DFT results

Ba-Ir-Zn-In compound BaIrZn2In (P4/mmm, no. 123) / r2SCAN / C_abs/V of a small sphere in water (400–700 nm): 10 μm²/μm³ / C_abs/V of a small sphere in water (700–1350 nm): 4.4 μm²/μm³
NbPd12Zn3 (P4/mmm) / r2SCAN / C_abs/V of a small sphere in water (400–700 nm): 14 μm²/μm³ / C_abs/V of a small sphere in water (700–1350 nm): 3.9 μm²/μm³
Sr2CeIrO6 (strontium cerium iridium oxide) (P2_1/c, no. 14) / r2SCAN / C_abs/V of a small sphere in water (400–700 nm): 9.1 μm²/μm³ / C_abs/V of a small sphere in water (700–1350 nm): 2.9 μm²/μm³
Ca-Y-Zn-Al compound CaYZnAl (P4mm, no. 99) / r2SCAN / C_abs/V of a small sphere in water (400–700 nm): 15 μm²/μm³ / C_abs/V of a small sphere in water (700–1350 nm): 7.2 μm²/μm³
La2Ir5P2 (lanthanum iridium phosphide) (P4/mmm, no. 123) / r2SCAN / C_abs/V of a small sphere in water (400–700 nm): 14 μm²/μm³ / C_abs/V of a small sphere in water (700–1350 nm): 3.7 μm²/μm³
Ta4Nb3 (R-3m) / r2SCAN / C_abs/V of a small sphere in water (400–700 nm): 16 μm²/μm³ / C_abs/V of a small sphere in water (700–1350 nm): 4.2 μm²/μm³
Ti-V-Cr compound Ti2V3Cr (R-3m, no. 166) / r2SCAN / C_abs/V of a small sphere in water (400–700 nm): 11 μm²/μm³ / C_abs/V of a small sphere in water (700–1350 nm): 3.5 μm²/μm³
La-Mg compound La3Mg (Pm-3m, no. 221) / r2SCAN / C_abs/V of a small sphere in water (400–700 nm): 18 μm²/μm³ / C_abs/V of a small sphere in water (700–1350 nm): 3.6 μm²/μm³
Pd-Au-In compound Pd2AuIn (Pmma, no. 51) / r2SCAN / C_abs/V of a small sphere in water (400–700 nm): 22 μm²/μm³ / C_abs/V of a small sphere in water (700–1350 nm): 5.5 μm²/μm³
ZrTi3Pd2 (P4mm) / r2SCAN / C_abs/V of a small sphere in water (400–700 nm): 15 μm²/μm³ / C_abs/V of a small sphere in water (700–1350 nm): 3.7 μm²/μm³
Ni3AlSi (nickel aluminum silicide) (C2/m, no. 12) / r2SCAN / C_abs/V of a small sphere in water (400–700 nm): 20 μm²/μm³ / C_abs/V of a small sphere in water (700–1350 nm): 6.5 μm²/μm³
La-Pd-Bi compound La2Pd2Bi (P4/mbm, no. 127) / r2SCAN+rVV10 / C_abs/V of a small sphere in water (400–700 nm): 14 μm²/μm³ / C_abs/V of a small sphere in water (700–1350 nm): 5.7 μm²/μm³
Sr2Zn4Ga3Ge (strontium zinc gallium germanide) (P-4m2, no. 115) / r2SCAN / C_abs/V of a small sphere in water (400–700 nm): 17 μm²/μm³ / C_abs/V of a small sphere in water (700–1350 nm): 6.6 μm²/μm³
Rh-Pd-Ga compound Rh3Pd2Ga3 (Immm, no. 71) / r2SCAN / C_abs/V of a small sphere in water (400–700 nm): 19 μm²/μm³ / C_abs/V of a small sphere in water (700–1350 nm): 4.9 μm²/μm³
Pd-Cu compound Pd4Cu5 (I4/mmm, no. 139) / r2SCAN / C_abs/V of a small sphere in water (400–700 nm): 20 μm²/μm³ / C_abs/V of a small sphere in water (700–1350 nm): 4.7 μm²/μm³
Ag3S2 (silver sulfide) (Fdd2, no. 43) / r2SCAN / C_abs/V of a small sphere in water (400–700 nm): 14 μm²/μm³ / C_abs/V of a small sphere in water (700–1350 nm): 11 μm²/μm³
β-ErH2 (Fm-3m, no. 225) / r2SCAN / C_abs/V of a small sphere in water (400–700 nm): 7.5 μm²/μm³ / C_abs/V of a small sphere in water (700–1350 nm): 34 μm²/μm³
Nd-Au-In compound NdAuIn (P-62m, no. 189) / r2SCAN / C_abs/V of a small sphere in water (400–700 nm): 14 μm²/μm³ / C_abs/V of a small sphere in water (700–1350 nm): 4.4 μm²/μm³
Ti-Co-Ga compound TiCo3Ga2 (P4/mmm, no. 123) / r2SCAN / C_abs/V of a small sphere in water (400–700 nm): 9.6 μm²/μm³ / C_abs/V of a small sphere in water (700–1350 nm): 5.1 μm²/μm³
Sc6IrAg5 (Immm) / r2SCAN / C_abs/V of a small sphere in water (400–700 nm): 25 μm²/μm³ / C_abs/V of a small sphere in water (700–1350 nm): 9.2 μm²/μm³
La-Pb compound La4Pb3 (I-43d, no. 220) / r2SCAN / C_abs/V of a small sphere in water (400–700 nm): 15 μm²/μm³ / C_abs/V of a small sphere in water (700–1350 nm): 5.6 μm²/μm³
Zr-Ti-Zn compound Zr3Ti2Zn3 (Immm, no. 71) / r2SCAN / C_abs/V of a small sphere in water (400–700 nm): 13 μm²/μm³ / C_abs/V of a small sphere in water (700–1350 nm): 4.5 μm²/μm³
Ti3Ni3Pt2 (Pmmm) / r2SCAN / C_abs/V of a small sphere in water (400–700 nm): 10 μm²/μm³ / C_abs/V of a small sphere in water (700–1350 nm): 3.6 μm²/μm³
Hf-Zr-Mo compound Hf2ZrMo (P4/mmm, no. 123) / r2SCAN / C_abs/V of a small sphere in water (400–700 nm): 16 μm²/μm³ / C_abs/V of a small sphere in water (700–1350 nm): 5.3 μm²/μm³